{"formula": "Na4SSe", "sg": "P4/mmm", "xc": "DFT-LDA", "unit-cell volume (6 atoms) [Å³]": 138.4}
{"formula": "RuSn4", "sg": "P3_121, No. 152", "xc": "HSE06 hybrid DFT", "unit cell volume [Å³]": 341.5, "number of atoms in the cell": 15}
{"formula": "ScNiC2", "sg": "P4/nmm, No. 129", "xc": "PET-OMat-S (machine-learned potential)", "conventional cell volume (8 atoms) [Å³]": 82.14}
{"formula": "BaAlSb2O8", "sg": "P-3m1, No. 164", "xc": "r2SCAN+D4", "volume of the unit cell (12 atoms) [Å³]": 195.9}
{"formula": "Cu2InGaTe4", "sg": "Amm2, No. 38", "xc": "PET-OMat-S (machine-learned potential)", "cell volume V [Å³]": 475.4, "number of atoms in the cell": 16}
{"formula": "Sr2ZrSnO6", "sg": "Fm-3m, No. 225", "xc": "MACE-MPA-0 (machine-learned potential)", "unit cell volume [Å³]": 570.3, "number of formula units Z": 4}
{"formula": "Ti5Ru3", "sg": "P4/mmm", "xc": "HSE06 hybrid DFT", "unit cell volume (Z = 1) [Å³]": 118.4, "volume per atom [Å³]": 14.80}
{"formula": "low quartz (SiO2)", "xc": "vdW-DF2", "unit cell volume (Z = 3) [Å³]": 118.2, "volume per atom [Å³]": 13.13}
{"formula": "CuBS2", "sg": "Pmc2_1, No. 26", "xc": "r2SCANh", "unit-cell volume (Z = 2) [Å³]": 113.0}
{"formula": "Zr6Co6Li2Ni", "sg": "Immm, No. 71", "xc": "r2SCAN meta-GGA", "conventional cell volume (30 atoms) [Å³]": 460.3, "volume per atom [Å³]": 15.34}
{"formula": "NaScCr2O8·2H2O", "sg": "C2/c, No. 15", "xc": "r2SCAN meta-GGA", "unit cell volume [Å³]": 801.4, "number of atoms in the cell": 72}
{"formula": "rock-salt TlBr", "sg": "Fm-3m", "xc": "HSE06 hybrid DFT", "cell volume (Z = 4) [Å³]": 308.6}
{"formula": "Pt3Rh2Al", "sg": "Cmmm, No. 65", "xc": "HSE06 hybrid DFT", "conventional cell volume [Å³]": 342.9, "number of formula units Z": 4}
{"formula": "Cs2Cu(SeO4)2", "sg": "P-1, No. 2", "xc": "r2SCAN+U", "volume of the conventional unit cell [Å³]": 274.4, "number of formula units Z": 1}
{"formula": "Ba5Bi2O2", "sg": "Cc, No. 9", "xc": "r2SCAN+rVV10", "volume of the unit cell [Å³]": 1280, "number of formula units Z": 4}
{"formula": "Al3PAs2", "sg": "Imm2, No. 44", "xc": "DFT (PBEsol)", "cell volume V (Z = 2) [Å³]": 264.7, "volume per atom [Å³]": 22.06}
{"formula": "Tb2Ni2In", "sg": "Cmmm", "xc": "r2SCAN meta-GGA", "cell volume V (Z = 2) [Å³]": 203.1, "volume per atom [Å³]": 20.31}
{"formula": "SrCa4CdTe6", "sg": "C2/m, No. 12", "xc": "HSE06 hybrid DFT", "conventional cell volume [Å³]": 783.4, "number of formula units Z": 2, "volume per atom [Å³]": 32.64}
{"formula": "In2TaVO8", "sg": "Amm2, No. 38", "xc": "PET-OMAD-S (machine-learned potential)", "cell volume [Å³]": 340.9, "number of atoms in the cell": 24}
{"formula": "PdPt3", "sg": "R-3m, No. 166", "xc": "MACE-MPA-0 (machine-learned potential)", "unit-cell volume (hexagonal axes) [Å³]": 187.2, "number of formula units Z": 3}
{"formula": "TiTaTe4", "sg": "P2/m, No. 10", "xc": "r2SCAN+D4", "volume of the conventional unit cell (6 atoms) [Å³]": 167.1}
{"formula": "ZrSi", "sg": "P6_3/mmc, No. 194", "xc": "PET-OMat-S (machine-learned potential)", "cell volume V (4 atoms) [Å³]": 83.14, "volume per atom [Å³]": 20.78}
{"formula": "Hf2PtH2", "sg": "I4/mmm, No. 139", "xc": "OFR2", "unit cell volume [Å³]": 122.9, "number of atoms in the cell": 10, "volume per atom [Å³]": 12.29}
{"formula": "Au8Bi2Sb", "sg": "C2/m", "xc": "r2SCAN meta-GGA", "conventional cell volume (Z = 2) [Å³]": 468.7}